Computed values

monoclinic KLiMn(CO<sub>3</sub>)(PO<sub>4</sub>) in P2<sub>1</sub> was studied in r2SCAN+U, where its net magnetic moment equals 0.00 μB/atom.
rhombohedral Na<sub>4</sub>La<sub>3</sub>BiS<sub>8</sub> in R-3m was studied in r2SCAN+rVV10 shifted to the HSE06 gap, where its refractive index at 589 nm (across c) equals 2.59 and its refractive index at 589 nm (along c) equals 2.41.
Fe3Pt5 in C2/c was studied in DFT (r2SCAN), where its magnetisation equals 1.19 T and its spin polarisation at Fermi level equals -47 %.
cubic MgAg<sub>4</sub>Sn in F-43m was studied in DFT (r2SCAN), where its lowest optical phonon at the zone centre (negative if imaginary) equals -47.39 cm⁻¹.
Within hybrid DFT (HSE06), monoclinic Cu<sub>2</sub>CoBr<sub>5</sub> in Cm is found to have a sizes of the largest moments within atomic spheres (Co) of 2.60 μB, a sizes of the largest moments within atomic spheres (Cu) of 0.31 μB and a sizes of the largest moments within atomic spheres (Br) of 0.12 μB.
Within DFT (r2SCAN), tetragonal Mg<sub>3</sub>NbPd<sub>12</sub> in P4/mmm is found to have a volume of 15.2 Å³/atom.
Within DFT (r2SCAN), Ca2IrPdAl4 in Amm2 is found to have a plasma frequency of 4.34 eV, a rms Fermi velocity of 5.68 ×10⁵ m/s, a resistivity times mean free path of 15.8 ×10⁻¹⁶ Ω m², a lowest plasma frequency of 3.16 eV, a highest plasma frequency of 5.06 eV and a resistivity times mean free path along best axis of 11.9 ×10⁻¹⁶ Ω m².
Within DFT (r2SCAN), TiCrB4 in P6/mmm is found to have a volume of 8.0 Å³/atom.
trigonal K<sub>4</sub>MnMo<sub>4</sub>O<sub>15</sub> in P-3 was studied in r2SCAN+U, where its bulk modulus equals 41 GPa.
Within DFT (r2SCAN), hexagonal BaCu<sub>2</sub>In in P6<sub>3</sub>/mmc is found to have an absorption of a small sphere in water (400 to 700 nm) of 33 μm²/μm³ and an absorption of a small sphere in water (700 to 1350 nm) of 5.9 μm²/μm³.
Within MACE-MPA-0 (machine-learned potential), monoclinic Mg<sub>2</sub>ZnO<sub>3</sub> in C2/c is found to have a bulk modulus of 157 GPa.
Within DFT (r2SCAN), BaSnHf2O6 in Pmm2 is found to have a calculated band gap of 3.62 eV.
Within DFT (r2SCAN), rhombohedral Rb<sub>4</sub>YAc<sub>3</sub>O<sub>8</sub> in R-3m is found to have a volume of 20.3 Å³/atom.
orthorhombic EuAu<sub>3</sub> in Cmcm was studied in DFT (r2SCAN), where its sizes of spin moments (with spin-orbit coupling, Eu) equals 6.70 μB.
Within DFT (r2SCAN), tetragonal SrAg<sub>2</sub>GaGe in I4mm is found to have a field gradient Vzz (Ga) of -0.70 ×10²¹ V/m², a field gradient's asymmetry (Ga) of 0.00, a quadrupole coupling size (Ga) of 2.91 MHz, a highest NQR line (Ga) of 1.45 MHz, a field gradient Vzz (Ge) of 5.28 ×10²¹ V/m² and a field gradient's asymmetry (Ge) of 0.00.
monoclinic Sc<sub>2</sub>Fe<sub>17</sub>C<sub>2</sub> in C2/m was studied in DFT (r2SCAN), where its nearest neighbours (Fe–C) equals 1.87 Å, its nearest neighbours (Fe–Fe) equals 2.41 Å and its nearest neighbours (Sc–C) equals 2.44 Å.
orthorhombic La<sub>3</sub>Ag<sub>4</sub>Zn<sub>4</sub> in Immm was studied in DFT (r2SCAN), where its electrons per atom (filled shells, La 5d) equals 2.6, its band centre from the Fermi level (filled shells, La 5d) equals -1.89 eV, its electrons per atom (filled shells, La 4f) equals 0.2, its band centre from the Fermi level (filled shells, La 4f) equals -1.41 eV, its electrons per atom (filled shells, Ag 4d) equals 9.8 and its band centre from the Fermi level (filled shells, Ag 4d) equals -5.10 eV.
Within MACE-MPA-0 (machine-learned potential), hexagonal YHf<sub>2</sub>Al<sub>6</sub> in P6/mmm is found to have a volume of 18.3 Å³/atom.
Within DFT (r2SCAN), rhombohedral Mg<sub>3</sub>HfNi<sub>8</sub> in R3m is found to have a permittivity at 633 nm (ε1) of -9.0 and a permittivity at 633 nm (ε2) of 17.
monoclinic Ni<sub>5</sub>Pt<sub>2</sub> in C2/c was studied in DFT (r2SCAN), where its density equals 13.4 g/cm³.
hexagonal Gd(HSO<sub>4</sub>)<sub>3</sub> in P6<sub>3</sub> was studied in DFT (r2SCAN), where its volume equals 11.3 Å³/atom.
Within r2SCAN+U, K5UBr8 in I-4 is found to have a sizes of spin moments (with spin-orbit coupling, U) of 2.72 μB and a net spin moment (with spin-orbit coupling) of 2.90 μB per formula unit.
The (001) surface of MgSe2 in Pnnm was studied in DFT (r2SCAN), where its surface energy equals 0.47 J/m2.
Within DFT (r2SCAN), cubic Li<sub>2</sub>PdAg in Fm-3m is found to have a volume of 14.0 Å³/atom.
rhombohedral ZnAl<sub>4</sub>As<sub>4</sub>S in R3m (-1.2% biaxial strain in the (0001) plane) was studied in MACE-MPA-0+D3(BJ) (machine-learned potential), where its volume equals 21.8 Å³/atom.
Within r2SCAN with HSE06 band edges, F on O's site in SrSeO4 in P21/c (site 4e at 0.33 0.61 0.02) is found to have a transition level above valence band (0/-1) of 3.36 eV and a transition level below conduction band (0/-1) of 2.61 eV.
Within r2SCAN+rVV10, monoclinic C<sub>6</sub>H<sub>4</sub>BrNO<sub>2</sub> in P2<sub>1</sub>/c is found to have a distance to the next valence band of 0.00 eV.
Within DFT (LDA), tetragonal Ir<sub>3</sub>PtAl<sub>4</sub> in P4/mmm is found to have a density of states within about 0.2 eV of the Fermi level of 0.196 states/eV per atom.
Within DFT (r2SCAN), cubic perovskite cesium magnesium fluoride (started as Pm-3m) is found to have a calculated band gap of 7.99 eV.
Within r2SCAN+rVV10, monoclinic RbBaNbS<sub>4</sub> in P2<sub>1</sub>/m is found to have an elastic constant (C46) of -1.9 GPa.
P-3m1 HfSe2(0001) on P-3m1 La2O3(0001), fit 2 was studied in r2SCAN+rVV10 with HSE06 band edges, where its valence offset (film less substrate) equals 0.331 eV and its conduction offset (film less substrate) equals -3.94 eV.
monoclinic Sc<sub>4</sub>C<sub>7</sub> in P2<sub>1</sub>/c was studied in DFT (r2SCAN), where its elastic constant (C11) equals 248 GPa, its elastic constant (C12) equals 84.2 GPa, its elastic constant (C13) equals 55.6 GPa, its elastic constant (C22) equals 355 GPa, its elastic constant (C23) equals 73.4 GPa and its elastic constant (C33) equals 246 GPa.